At the r2SCAN+U level, Mn2HfSnO6 (space group R3) shows a spontaneous polarization of 55.9 μC cm⁻², an upper limit of the energy barrier to polarisation reversal of 30.3 meV per atom, an upper bound to the double-well depth of the polar distortion of 24.3 meV per atom, an upper limit of the intrinsic coercive field of 23.1 MV/cm and an energy difference ΔE (non-polar reference minus polar structure) of 24.3 meV per atom.